Task: estimate the r²SCAN result for beta-Li2SO4 (P21/c).
Answer: one-dimensional r.m.s. amplitude of vibration of lithium atoms at 0 K 0.084 Å, one-dimensional r.m.s. amplitude of vibration of sulfur atoms at 0 K 0.045 Å and one-dimensional r.m.s. amplitude of vibration of oxygen atoms at 0 K 0.065 Å